Computed values

Sr2Pt3ZnAl4 (P-4m2) was studied in DFT-r2SCAN, where its volume equals 19.9 Å³/atom.
Within r²SCAN+rVV10 with HSE06 band edges, F-43m AlSb(110) on I-42d CuInTe2(110) is found to have a valence offset (film less substrate) of -0.06 eV and a conduction offset (film less substrate) of 0.67 eV.
Within DFT-r2SCAN, SrCu(TeO3)2 (C2/c) (remark: without LO-TO splitting) is found to have a top optical phonon of 804 cm-1.
Within DFT-r2SCAN, Ba3YbRu2O9 (P63/mmc) is found to have a magnetisation of 0.054 T and a spin polarisation at Fermi level of -96 %.
Ca9In3N2 (P-3m1) was studied in DFT-r2SCAN, where its volume equals 26.8 Å³/atom.
Within DFT-r2SCAN, CaAuAs (P63/mmc) is found to have a rms displacement along one axis at 298 K (Ca) of 0.110 Å, a rms displacement along one axis at 298 K (Au) of 0.113 Å and a rms displacement along one axis at 298 K (As) of 0.111 Å.
Within DFT-r2SCAN, PbAl2O5 (Cmcm) is found to have a density of 6.11 g/cm³, an energy above competing phases of 121 meV/atom and a cohesive energy of 5.33 eV/atom.
Rb4GeSiTe6 (P1) was studied in r²SCAN+rVV10, where its field gradient Vzz (Ge) equals -6.51 ×10²¹ V/m², its field gradient's asymmetry (Ge) equals 0.91, its quadrupole coupling size (Ge) equals 30.8 MHz, its highest NQR line (Ge) equals 4.78 MHz, its field gradient Vzz (Si) equals 2.49 ×10²¹ V/m² and its field gradient's asymmetry (Si) equals 0.94.
RbCuF3 (I4/mcm) was studied in DFT-r2SCAN, where its net moment equals 0.00 μB/atom.
Within r²SCAN+rVV10, Cu2HgSiTe2Se2 (Fmm2) is found to have an electrons per atom (filled shells, Cu 3d) of 9.8, a band centre from the valence band top (filled shells, Cu 3d) of -2.13 eV, an electrons per atom (filled shells, Hg 5d) of 10, a band centre from the valence band top (filled shells, Hg 5d) of -7.34 eV, an electrons per atom (filled shells, Si 3p) of 2.4 and an electrons per atom (filled shells, Te 5s) of 1.8.
Within PET-MAD-S 1.6+D3(BJ) (machine-learned potential), C3BrN (P21/m) is found to have a lowest optical phonon at the zone centre (negative if imaginary) of 15.83 cm⁻¹.
Within DFT-HSE06, CrTi4TaO12 (Cmmm) is found to have a net moment of 0.00 μB/atom.